monoclinic Cu₈Fe₂O₅(PO₄)₄ (C2/m, no. 12) by r2SCAN+U -> electric field gradient Vzz at Fe -5.72 ×10²¹ V/m², Fe-site field-gradient asymmetry parameter 0.93
tetragonal La₂Ag₄Ga₃Al (P4̄m2, no. 115) by r2SCAN -> electric field gradient Vzz at La 5.31 ×10²¹ V/m², La-site field-gradient asymmetry parameter 0.30, magnitude of the La quadrupole coupling constant 26.5 MHz, max. NQR freq. (La) 5.62 MHz, electric field gradient Vzz at Al -1.76 ×10²¹ V/m², Al-site field-gradient asymmetry parameter 0.00
LaSnSe (P4/nmm) by r2SCAN+rVV10 -> electric field gradient Vzz at Se -4.51 ×10²¹ V/m², Se-site field-gradient asymmetry parameter 0.00
SrFe3(P2O7)2 (P21/c) by r2SCAN+U -> electric field gradient Vzz at Sr -3.89 ×10²¹ V/m², Sr-site field-gradient asymmetry parameter 0.54, magnitude of the Sr quadrupole coupling constant 28.7 MHz, max. NQR freq. (Sr) 4.66 MHz
BaYTl2 (P4/mmm) by r2SCAN -> electric field gradient Vzz at Ba -8.47 ×10²¹ V/m², Ba-site field-gradient asymmetry parameter 0.00, magnitude of the Ba quadrupole coupling constant 48.3 MHz, max. NQR freq. (Ba) 24.2 MHz, electric field gradient Vzz at Y 5.44 ×10²¹ V/m², Y-site field-gradient asymmetry parameter 0.00
rhombohedral La₂Ni₂Zn₁₅ (R3̄m, no. 166) by r2SCAN -> electric field gradient Vzz at La -1.95 ×10²¹ V/m², La-site field-gradient asymmetry parameter 0.00, magnitude of the La quadrupole coupling constant 9.71 MHz, max. NQR freq. (La) 2.08 MHz, electric field gradient Vzz at Ni -1.58 ×10²¹ V/m², Ni-site field-gradient asymmetry parameter 0.00
hexagonal Mg₃Rh₂AuIn₃ (P6̄2m, no. 189) by r2SCAN -> electric field gradient Vzz at In -7.11 ×10²¹ V/m², In-site field-gradient asymmetry parameter 0.36, magnitude of the In quadrupole coupling constant 133 MHz, max. NQR freq. (In) 21.9 MHz
orthorhombic MgPd₂Sn₂ (Pmmn, no. 59) by r2SCAN -> electric field gradient Vzz at Mg -0.94 ×10²¹ V/m², Mg-site field-gradient asymmetry parameter 0.81, magnitude of the Mg quadrupole coupling constant 4.51 MHz, max. NQR freq. (Mg) 1.23 MHz
hexagonal Ti₂NbB₆ (P6/mmm, no. 191) by r2SCAN -> electric field gradient Vzz at Ti 1.74 ×10²¹ V/m², Ti-site field-gradient asymmetry parameter 0.00, magnitude of the Ti quadrupole coupling constant 10.4 MHz, max. NQR freq. (Ti) 2.22 MHz, electric field gradient Vzz at Nb 5.07 ×10²¹ V/m², Nb-site field-gradient asymmetry parameter 0.00
rhombohedral Tl₂CaP₂O₆ (R3̄m, no. 166) by r2SCAN -> electric field gradient Vzz at Tl 8.29 ×10²¹ V/m², Tl-site field-gradient asymmetry parameter 0.00, electric field gradient Vzz at Ca 1.13 ×10²¹ V/m², Ca-site field-gradient asymmetry parameter 0.00, magnitude of the Ca quadrupole coupling constant 1.12 MHz, max. NQR freq. (Ca) 0.240 MHz
hexagonal LaW₉O₂₈ (P6mm, no. 183) by r2SCAN+U -> electric field gradient Vzz at La -19.5 ×10²¹ V/m², La-site field-gradient asymmetry parameter 0.00, magnitude of the La quadrupole coupling constant 97.3 MHz, max. NQR freq. (La) 20.9 MHz
hexagonal U₃VSb₅ (P6₃/mcm, no. 193) by r2SCAN -> electric field gradient Vzz at V -0.88 ×10²¹ V/m², V-site field-gradient asymmetry parameter 0.00, magnitude of the V quadrupole coupling constant 1.10 MHz, max. NQR freq. (V) 0.236 MHz
monoclinic CsRbMoS₄ (P2₁/m, no. 11) by r2SCAN+rVV10 -> electric field gradient Vzz at Cs 2.41 ×10²¹ V/m², Cs-site field-gradient asymmetry parameter 0.82, magnitude of the Cs quadrupole coupling constant 0.200 MHz, max. NQR freq. (Cs) 0.040 MHz, electric field gradient Vzz at Rb 2.74 ×10²¹ V/m², Rb-site field-gradient asymmetry parameter 0.98
SrPuCl4 (C2/c) by r2SCAN+U -> electric field gradient Vzz at Sr 2.83 ×10²¹ V/m², Sr-site field-gradient asymmetry parameter 0.24, magnitude of the Sr quadrupole coupling constant 20.9 MHz, max. NQR freq. (Sr) 3.46 MHz
TlMnGe2Br8 (P-1) by r2SCAN+U+rVV10 -> electric field gradient Vzz at Tl 7.01 ×10²¹ V/m², Tl-site field-gradient asymmetry parameter 0.78, electric field gradient Vzz at Mn 1.70 ×10²¹ V/m², Mn-site field-gradient asymmetry parameter 0.97, magnitude of the Mn quadrupole coupling constant 13.6 MHz, max. NQR freq. (Mn) 3.62 MHz
HfZr5In6 (Immm) by r2SCAN -> electric field gradient Vzz at Hf 15.1 ×10²¹ V/m², Hf-site field-gradient asymmetry parameter 0.00, magnitude of the Hf quadrupole coupling constant 1229 MHz, max. NQR freq. (Hf) 263 MHz
orthorhombic SrCu₃Zn (Imma, no. 74) by r2SCAN -> electric field gradient Vzz at Sr -2.65 ×10²¹ V/m², Sr-site field-gradient asymmetry parameter 0.13, magnitude of the Sr quadrupole coupling constant 19.6 MHz, max. NQR freq. (Sr) 3.26 MHz, electric field gradient Vzz at Zn -7.42 ×10²¹ V/m², Zn-site field-gradient asymmetry parameter 0.09
orthorhombic Ba₄La₂Cu₆O₁₃ (Fmmm, no. 69) by r2SCAN+U -> electric field gradient Vzz at Ba 9.58 ×10²¹ V/m², Ba-site field-gradient asymmetry parameter 0.51, magnitude of the Ba quadrupole coupling constant 54.7 MHz, max. NQR freq. (Ba) 28.5 MHz, electric field gradient Vzz at La -10.9 ×10²¹ V/m², La-site field-gradient asymmetry parameter 0.20
Ti2AsTe6 (C2/m) by r2SCAN+rVV10 -> electric field gradient Vzz at Ti -1.93 ×10²¹ V/m², Ti-site field-gradient asymmetry parameter 0.80, magnitude of the Ti quadrupole coupling constant 11.6 MHz, max. NQR freq. (Ti) 2.31 MHz, electric field gradient Vzz at As 4.33 ×10²¹ V/m², As-site field-gradient asymmetry parameter 0.79
orthorhombic Ba₃MgZn (Cmcm, no. 63) by r2SCAN -> electric field gradient Vzz at Mg 0.11 ×10²¹ V/m², Mg-site field-gradient asymmetry parameter 0.09, magnitude of the Mg quadrupole coupling constant 0.512 MHz, max. NQR freq. (Mg) 0.153 MHz, electric field gradient Vzz at Zn 0.73 ×10²¹ V/m², Zn-site field-gradient asymmetry parameter 0.13
tetragonal SrCoIrAs₂ (I4̄m2, no. 119) by r2SCAN -> electric field gradient Vzz at Sr -2.43 ×10²¹ V/m², Sr-site field-gradient asymmetry parameter 0.03, magnitude of the Sr quadrupole coupling constant 17.9 MHz, max. NQR freq. (Sr) 2.99 MHz, Co-site field-gradient asymmetry parameter 0.02
Er3Cu4Sn4 (Immm) by r2SCAN -> electric field gradient Vzz at Cu -1.83 ×10²¹ V/m², Cu-site field-gradient asymmetry parameter 0.71, magnitude of the Cu quadrupole coupling constant 9.74 MHz, max. NQR freq. (Cu) 5.26 MHz
SrCa2Mg2Ga2 (R-3m) by r2SCAN -> electric field gradient Vzz at Ga 2.61 ×10²¹ V/m², Ga-site field-gradient asymmetry parameter 0.00, magnitude of the Ga quadrupole coupling constant 10.8 MHz, max. NQR freq. (Ga) 5.41 MHz
monoclinic Cu₃TeS (P2₁/m, no. 11) by r2SCAN+rVV10 -> electric field gradient Vzz at Te -15.9 ×10²¹ V/m², Te-site field-gradient asymmetry parameter 0.05, electric field gradient Vzz at S -0.77 ×10²¹ V/m², S-site field-gradient asymmetry parameter 0.86, magnitude of the S quadrupole coupling constant 1.30 MHz, max. NQR freq. (S) 0.724 MHz
Ti2TaZn (P4/mmm) by r2SCAN -> electric field gradient Vzz at Ti -0.69 ×10²¹ V/m², Ti-site field-gradient asymmetry parameter 0.00, magnitude of the Ti quadrupole coupling constant 4.11 MHz, max. NQR freq. (Ti) 0.880 MHz, electric field gradient Vzz at Ta -14.5 ×10²¹ V/m², Ta-site field-gradient asymmetry parameter 0.00
orthorhombic CaAuInAl (Cmc2₁, no. 36) by r2SCAN -> electric field gradient Vzz at Ca 2.31 ×10²¹ V/m², Ca-site field-gradient asymmetry parameter 0.75, magnitude of the Ca quadrupole coupling constant 2.28 MHz, max. NQR freq. (Ca) 0.460 MHz, electric field gradient Vzz at In -3.78 ×10²¹ V/m², In-site field-gradient asymmetry parameter 0.61
triclinic RbSnSe₂S (P1̄, no. 2) by r2SCAN+rVV10 -> electric field gradient Vzz at Rb 2.06 ×10²¹ V/m², Rb-site field-gradient asymmetry parameter 0.12, magnitude of the Rb quadrupole coupling constant 6.66 MHz, max. NQR freq. (Rb) 3.34 MHz, electric field gradient Vzz at Sn -6.09 ×10²¹ V/m², Sn-site field-gradient asymmetry parameter 0.73
monoclinic LiTlBe₂Cl₆ (C2/c, no. 15) by r2SCAN+rVV10 -> electric field gradient Vzz at Be -0.37 ×10²¹ V/m², Be-site field-gradient asymmetry parameter 0.82, magnitude of the Be quadrupole coupling constant 0.470 MHz, max. NQR freq. (Be) 0.260 MHz
orthorhombic RbBeRhSe₃ (Cmcm, no. 63) by r2SCAN -> electric field gradient Vzz at Rb 4.12 ×10²¹ V/m², Rb-site field-gradient asymmetry parameter 0.75, magnitude of the Rb quadrupole coupling constant 13.3 MHz, max. NQR freq. (Rb) 7.25 MHz, electric field gradient Vzz at Be -0.23 ×10²¹ V/m², Be-site field-gradient asymmetry parameter 0.84
hexagonal Sc₃Zr₃RuBi₂ (P6̄2m, no. 189) by r2SCAN -> electric field gradient Vzz at Bi 2.49 ×10²¹ V/m², Bi-site field-gradient asymmetry parameter 0.00, magnitude of the Bi quadrupole coupling constant 25.4 MHz, max. NQR freq. (Bi) 4.23 MHz
Ba4Se3S (Pmmm) by r2SCAN+rVV10 -> electric field gradient Vzz at S 0.42 ×10²¹ V/m², S-site field-gradient asymmetry parameter 0.62, magnitude of the S quadrupole coupling constant 0.711 MHz, max. NQR freq. (S) 0.377 MHz
monoclinic NaSr₄Sb₃O₁₂ (P2₁/c, no. 14) by r2SCAN -> electric field gradient Vzz at Na 0.143 ×10²¹ V/m², Na-site field-gradient asymmetry parameter 0.88, magnitude of the Na quadrupole coupling constant 0.359 MHz, max. NQR freq. (Na) 0.201 MHz